First-principles data

crystal; space group; theory; mean imaginary part of the interband dielectric function from 800 to 2500 nm
tetragonal CaAlSn2 intermetallic; I4/mmm; r²SCAN; 18
fcc Pb; -; r²SCAN; 5.7
tetragonal Ti2ZnSn intermetallic; I4/mmm; r²SCAN; 24
hexagonal strontium hafnium arsenide (SrHf3As4); P63/mmc; r²SCAN; 21
tetragonal Ti4TaAl3 intermetallic; P4/mmm; r²SCAN; 48
orthorhombic Sc2Pd5Al intermetallic; Pbam; r²SCAN; 30
orthorhombic La3Ni4Sn4 intermetallic; Immm; r²SCAN; 29
hexagonal zirconium rhodium germanide (ZrRhGe); P-62m; r²SCAN; 17
Pa2GeAs3; P-4m2; r²SCAN; 17
tetragonal ScRh4Al3 intermetallic; P4/mmm; r²SCAN; 22
trigonal Ti3VGa2 intermetallic; P-3m1; r²SCAN; 27
HfTe3; Cmcm; r2SCAN+rVV10; 13
tetragonal calcium cobalt phosphide (CaCo2P2); I4/mmm; r²SCAN; 18
MgZr2Pd2; P4/mbm; r²SCAN; 43
orthorhombic strontium magnesium germanide (SrMgGe2); Pnma; r²SCAN; 20
monoclinic TaNi2Te2Se; P21/m; r2SCAN+rVV10; 11
rhombohedral Ta6Al7 intermetallic; R-3m; r²SCAN; 37
tetragonal platinum gallium germanide (Pt4GaGe); P4/mmm; r²SCAN; 29